First-principles data

Task: estimate the r²SCAN result for Cs2AuICl6 (space group C2/m).
Answer: cell volume V 715.4 Å³, number of atoms in the cell 20 and volume per atom 35.77 Å³

Task: estimate the DFT-LDA result for Ca2HgO3 (space group Immm).
Answer: cell volume V (12 atoms) 158.4 Å³ and volume per atom 13.20 Å³